DFT results

According to r2SCAN, tetragonal AuGa8 intermetallic (I4/mmm) has a lightness in the CIE L*a*b* color space of 96, an a* coordinate in CIELAB color space of 0.00, a color parameter b* of 0.00 and a chroma C* of 0.00.

According to r2SCAN, cubic Tb5Mg24 intermetallic (I-43m) has a lightness in the CIE L*a*b* color space of 87, an a* coordinate in CIELAB color space of 5, a color parameter b* of 0.00 and a chroma C* of 5.

According to r2SCAN, orthorhombic niobium ruthenium germanide NbRuGe (Pnma) has a lightness in the CIE L*a*b* color space of 79, an a* coordinate in CIELAB color space of 0.00, a color parameter b* of 2 and a chroma C* of 2.

At the r2SCAN level, tetragonal Ge3La2PRh4 (P-4m2) shows a lightness in the CIE L*a*b* color space of 72, an a* coordinate in CIELAB color space of 1, a color parameter b* of -3 and a chroma C* of 3.

At the r2SCAN level, monoclinic CaPdZn intermetallic (C2/m) shows a lightness in the CIE L*a*b* color space of 85, an a* coordinate in CIELAB color space of -1, a color parameter b* of 10 and a chroma C* of 10.

According to r2SCAN, YbNiAl2 (Cmcm) has a lightness in the CIE L*a*b* color space of 77, an a* coordinate in CIELAB color space of 2, a color parameter b* of -1 and a chroma C* of 3.

According to r2SCAN, cubic Mn (I-43m) has a lightness in the CIE L*a*b* color space of 76, an a* coordinate in CIELAB color space of 1, a color parameter b* of 4 and a chroma C* of 4.

According to r2SCAN, tetragonal Sc4FeAu3 intermetallic (P4/mmm) has a lightness in the CIE L*a*b* color space of 69, an a* coordinate in CIELAB color space of 10, a color parameter b* of 7 and a chroma C* of 13.

According to r2SCAN, La3Ni4Sn2 (C2/m) has a lightness in the CIE L*a*b* color space of 77, an a* coordinate in CIELAB color space of 2, a color parameter b* of 4 and a chroma C* of 4.

At the r²SCAN+rVV10 level, monoclinic barium palladium arsenide Ba3Pd2As4 (C2/m) shows a lightness in the CIE L*a*b* color space of 70, an a* coordinate in CIELAB color space of 1, a color parameter b* of 2 and a chroma C* of 2.

According to r2SCAN, tetragonal NbAuBi intermetallic (I4/mmm) has a lightness in the CIE L*a*b* color space of 76, an a* coordinate in CIELAB color space of 0.00, a color parameter b* of -3 and a chroma C* of 3.

At the r2SCAN level, tetragonal calcium nickel copper phosphide CaNiCuP2 (I-4m2) shows a lightness in the CIE L*a*b* color space of 69, an a* coordinate in CIELAB color space of 3, a color parameter b* of -3 and a chroma C* of 5.